Simulation summary

AgIrF₆ (C2/m) by r2SCAN => size of the spin moment per iridium atom with spin-orbit interaction included 0.72 μB
BaYAuTe₂Se (Cmcm) by HSE06 with spin–orbit coupling => thermoelectric power of the undoped crystal parallel to the a axis at 600 K 157 uV/K, Seebeck coefficient Sb of the undoped material at 600 K 280 uV/K, Seebeck coefficient Sb of the undoped material at 900 K 210 uV/K, undoped thermopower at 600 K with ∇T along c 107 uV/K, undoped thermopower at 900 K with ∇T along c 114 uV/K
Na₂ZnMn₂O₆ (C2/m) by r2SCAN+U => principal EFG component Vzz at the Na site -1.34 ×10²¹ V/m², asymmetry parameter η of the Na EFG tensor 0.24, abs(CQ) for Na 3.38 MHz, highest ν_NQR(Na) 1.71 MHz, principal EFG component Vzz at the Zn site 3.94 ×10²¹ V/m², asymmetry parameter η of the Zn EFG tensor 0.65
Ca₂Zn₂Ge (C2/m) by r2SCAN => dNN(Zn–Zn) 2.55 Å, first-neighbor distance r(Zn–Ge) 2.56 Å, first-neighbor distance r(Ca–Zn) 3.02 Å